DFT results

| compound | space group | system | method | remark | result | expt. |
|---|---|---|---|---|---|---|
| Ag4CuF6 | P4/mnc, tetragonal | - | r2SCAN shifted to the HSE06 gap | - | zero-frequency electronic refractive index 1.79; electronic part of the relative permittivity (εel) 3.20; refractive index at 589 nm 1.83; birefringence in the long-wavelength limit 0.006; refractive-index anisotropy at 589 nm 0.013; direct absorption onset at α = 1 μm⁻¹ 3.11 eV | - |
| Cu2CdSiTeS3 | Cm, monoclinic | - | HSE | - | theoretical Eg^dir 1.84 eV; theoretical density 4.76 g/cm3; formation energy with respect to competing phases 47 meV per atom | - |
| Li3Cu2HP4O14 | P-1 | - | r2SCAN+U | - | volume 11.1 Å³ per atom | - |
| NiIrB | Fdd2, orthorhombic | - | r²SCAN | - | modulus of the boron nuclear quadrupole coupling e²Qq/h 0.930 MHz; maximum boron nuclear quadrupole resonance (NQR) frequency 0.500 MHz | - |
| orthorhombic SrBi2Ta2O9 | Cmc2_1, orthorhombic | Sr_{Bi} center | DD-RSH-CAM | further charges may be stable | charge-state transition level (3+/2+) referenced to the VBM 1.54 eV; charge-state transition level (3+/2+) under the CBM 3.00 eV; charge-state transition level (2+/1−) referenced to the VBM 1.64 eV; charge-state transition level (2+/1−) under the CBM 2.90 eV | - |
| zinc-blende AlP | - | - | r²SCAN | - | aa component of the lattice thermal conductivity tensor at 300 K (BTE with r2SCAN force constants) 106.60 W/m·K; lattice contribution to the thermal conductivity along b at 300 K (Boltzmann transport, r2SCAN meta-GGA) 106.60 W/m·K; phonon thermal conductivity along the c axis at 300 K from r2SCAN Boltzmann transport calculations 106.60 W/m·K; phonon mean free path at 50% cumulative lattice thermal conductivity at 300 K (BTE, r2SCAN) 191.5 nm; direction-averaged phonon thermal conductivity of the isotopically pure crystal at 300 K from the Boltzmann transport equation with r2SCAN 106.60 W/m·K; relative weight of four-phonon processes in the scattering of heat-conducting phonons at 300 K (r2SCAN Boltzmann transport) 8.5 % | thermal conductivity 92 W/(m K) (cubic), thermal conductivity 0.9 W/(cm K) (300 K) |
| Ca2CeN2 | R-3m | - | r2SCAN+rVV10 | - | PDOS(EF) of calcium 3d orbitals per eV per atom of Ca 0.31; PDOS(EF) of cerium 5d orbitals per eV per atom of Ce 0.26; PDOS(EF) of cerium 4f orbitals per eV per atom of Ce 1.63; PDOS(EF) of nitrogen 2p orbitals per eV per atom of N 0.033 | - |
| Sc6Pd7Al16 | Fm-3m, cubic | - | r²SCAN | - | rms vibrational amplitude of scandium along a single axis at T = 298 K 0.085 Å; rms vibrational amplitude of palladium along a single axis at T = 298 K 0.080 Å; rms vibrational amplitude of aluminum along a single axis at T = 298 K 0.079 Å | - |
| Ba2AsSe3Br | Pnma, orthorhombic | Ge_{As} center | r2SCAN+rVV10 with HSE06 band edges | - | charge-state transition level (0/1−) referenced to the VBM 1.01 eV; charge-state transition level (0/1−) under the CBM 1.58 eV | - |
| ZnNiF4 | P-1 | - | r2SCAN+U | - | maximum sphere-projected spin moment 1.73 μ_B | - |
| VIr3 | P6_3/mmc, hexagonal | - | GGA-PBEsol | without LO-TO splitting | highest phonon wavenumber at q = 0 (without LO–TO splitting) 242 1/cm | - |
| CdO | P6_3/m, hexagonal | - | r2SCAN shifted to the HSE06 gap | - | zero-frequency electronic refractive index 2.03; electronic part of the relative permittivity (εel) 4.13; refractive index at 589 nm 2.18; birefringence in the long-wavelength limit 0.084; refractive-index anisotropy at 589 nm 0.154; direct absorption onset at α = 1 μm⁻¹ 1.49 eV | CdO (Fm-3m): electronic permittivity 5.4; CdO (monteponite (halite type), Fm-3m): refractive index 2.49 (at 589 nm) |
| Sr2MgIn3Ga4 | P-4m2 | - | r²SCAN | - | Vzz(Sr) 1.89 ×10²¹ V/m²; asymmetry parameter of the electric field gradient at Sr 0.84; modulus of the strontium nuclear quadrupole coupling e²Qq/h 14.0 MHz; maximum strontium nuclear quadrupole resonance (NQR) frequency 2.19 MHz; Vzz(Mg) -1.11 ×10²¹ V/m²; asymmetry parameter of the electric field gradient at Mg 0.00 | - |
| Pb3P4 | P-43m, cubic | - | PET-OMat-S (machine-learned potential) | without LO-TO splitting | highest phonon wavenumber at q = 0 (without LO–TO splitting) 275 1/cm | - |
| layered Li2MnO3 | - | - | r2SCAN+U | - | K0 127 GPa | - |
| Y2MoWO8 | C2 | - | MACE-MPA-0 (machine-learned potential) | - | volume 12.8 Å³ per atom | - |